First-principles data

Na₃SbSe₃ (space group P2₁3, no. 198), neutral vacant Sb site, Sb-rich limit by r2SCAN+rVV10 => formation energy of the unrelaxed defect 3.78 eV, change in total magnetic moment 1 μB
luzonite Ga3AlAs4 (space group P-43m), neutral Ga vacancy, Ga-rich by r²SCAN => formation energy of the unrelaxed defect 4.18 eV, change in total magnetic moment 1.1 μB
IrGe₄ (space group P3₁21, no. 152), neutral vacant Ir site, Ir-rich limit by r²SCAN => formation energy of the unrelaxed defect 4.05 eV, change in total magnetic moment 0.0 μB
LaIrGe3 (space group I4mm), neutral Ge vacancy, site 2a at 0 0 0.58, Ge-rich by r²SCAN => formation energy of the unrelaxed defect 1.98 eV, change in total magnetic moment 0.0 μB
zirconium tritelluride (space group P2₁/m, no. 11), neutral vacant Zr site, Zr-rich limit by r2SCAN+rVV10 => formation energy of the unrelaxed defect 5.47 eV, change in total magnetic moment 0.0 μB
tricalcium tellurate (space group P2₁/c, no. 14), neutral vacant O site, lattice site 4e, (x, y, z) = (0.17, 0.18, 0.45), at the O-rich chemical potential by r²SCAN => formation energy of the unrelaxed defect 4.76 eV, change in total magnetic moment 0.0 μB
ordered WSe₁.₅S₀.₅ (space group P-6m2, no. 187), neutral vacant S site, S-rich limit by r2SCAN+rVV10 => formation energy of the unrelaxed defect 3.87 eV, change in total magnetic moment 0.0 μB
AgSn2(PO4)3 (space group R-3c), neutral P vacancy, P-rich by r²SCAN => formation energy of the unrelaxed defect 16.53 eV, change in total magnetic moment 1 μB
Gd₃YO₆ (space group R-3, no. 148), neutral vacant Gd site, Gd-rich limit by r²SCAN => formation energy of the unrelaxed defect 15.11 eV, change in total magnetic moment 6 μB
MoGe2 (space group Pnma), neutral Ge vacancy, site 4c at 0.14 0.25 0.46, Ge-rich by r²SCAN => formation energy of the unrelaxed defect 2.95 eV, change in total magnetic moment 0.0 μB
Zn₉Ga₂Al (space group P4/mmm, no. 123), neutral vacant Ga site, Ga-rich limit by r²SCAN (remark: ends as Zn on Ga's site beside a vacancy of Zn) => formation energy of the unrelaxed defect 0.59 eV
BiZn₂VO₆ (space group P-1, no. 2), neutral vacant vanadium site, V-rich limit by r²SCAN => formation energy of the unrelaxed defect 16.53 eV, change in total magnetic moment 1 μB
kappa-gallia, neutral vacant Ga site, under Ga-rich growth conditions, 4a site at x = 0.18, y = 0.03, z = 0 by r²SCAN => formation energy of the unrelaxed defect 11.02 eV, change in total magnetic moment 1 μB
Sr₂AgGe₃ (space group Fmmm, no. 69), neutral vacant Ge site, Wyckoff position 16n (0.25, 0, 0.08), Ge-rich limit by r²SCAN => formation energy of the unrelaxed defect 2.04 eV, change in total magnetic moment 0.0 μB
FeGe (space group C2/m), neutral Ge vacancy, site 4i at 0.19 0 0.86, Ge-rich by r²SCAN (remark: ends as Fe on Ge's site beside a vacancy of Fe) => formation energy of the unrelaxed defect 1.66 eV, change in total magnetic moment 1 μB
eta-carbide-type Ti₄Cu₂O, neutral vacant Cu site, Cu-rich limit by r²SCAN => formation energy of the unrelaxed defect 1.85 eV, change in total magnetic moment 0.2 μB
V₆C₅ (space group P3₁12, no. 151), neutral vacant C site, site 3a at 0.44 0.56 1/3, C-rich by r²SCAN => formation energy of the unrelaxed defect 1.70 eV, change in total magnetic moment 0.0 μB
BaPd5 (space group P6/mmm), neutral Pd vacancy, site 2c at 1/3 2/3 0, Pd-rich by r²SCAN => formation energy of the unrelaxed defect 0.88 eV, change in total magnetic moment 0.0 μB
pentlandite-type Co₈RuS₈, neutral vacant Co site, Co-rich limit by r²SCAN => formation energy of the unrelaxed defect 0.77 eV, change in total magnetic moment 0.4 μB
EuZnGe (space group P6₃/mmc, no. 194), neutral vacant Ge site, Ge-rich limit by r²SCAN => formation energy of the unrelaxed defect 2.64 eV, change in total magnetic moment 1.7 μB
WMn₂B₄ (space group Immm, no. 71), neutral vacant W site, W-rich limit by r²SCAN => formation energy of the unrelaxed defect 0.66 eV, change in total magnetic moment 2.4 μB
Nd₂CdGe₂ (space group P4/mbm, no. 127), neutral vacant Nd site, Nd-rich limit by r²SCAN => formation energy of the unrelaxed defect 3.93 eV
KGaH₂ (space group Cmcm, no. 63), neutral vacant Ga site, Ga-rich limit by r²SCAN => formation energy of the unrelaxed defect 4.65 eV, change in total magnetic moment 1 μB
hafnium diarsenide (space group Pnma, no. 62), neutral vacant As site, 4c position, (x, y, z) = (0.12, 0.25, 0.46), arsenic-rich environment by r²SCAN => formation energy of the unrelaxed defect 1.33 eV
Sc₂VIr₅B₂ (space group P4/mbm, no. 127), neutral vacant Sc site, Sc-rich limit by r²SCAN => formation energy of the unrelaxed defect 4.13 eV, change in total magnetic moment 0.0 μB
ZrNi₂Si₂ (space group I4/mmm, no. 139), neutral vacant Ni site, Ni-rich limit by r²SCAN => formation energy of the unrelaxed defect 1.68 eV, change in total magnetic moment 0.0 μB
LaGdHf2O7 (space group Imma), neutral Gd vacancy, Gd-rich by r²SCAN => formation energy of the unrelaxed defect 15.60 eV, change in total magnetic moment 6 μB
MgPt₅As (space group P4/mmm, no. 123), neutral vacant Pt site, under Pt-rich conditions, 4i site with fractional coordinates 0, 0.5, 0.28 by r²SCAN => formation energy of the unrelaxed defect 1.34 eV, change in total magnetic moment 0.0 μB
AlB2-type chromium diboride, neutral vacant Cr site, Cr-rich limit by r²SCAN => formation energy of the unrelaxed defect 1.56 eV, change in total magnetic moment 1 μB
silver metasilicate (space group P2₁2₁2₁, no. 19), neutral vacant Ag site, under Ag-rich growth conditions, 4a site at x = 0.02, y = 0.09, z = 0.28 by r²SCAN => formation energy of the unrelaxed defect 1.13 eV
LaFeN3 (space group P-1), neutral N vacancy, site 2i at 0.3 0.73 0.09, N-rich by r²SCAN => formation energy of the unrelaxed defect 1.13 eV, change in total magnetic moment 1 μB
Nb2C (space group Pnma), neutral Nb vacancy, site 4c at 0.2 0.25 0.73, Nb-rich by r²SCAN => formation energy of the unrelaxed defect 5.26 eV, change in total magnetic moment 0.0 μB